Hg3Se2Br2 (C2/m) by rVV10 -> unit cell volume 1691 Å³, number of atoms in the cell 56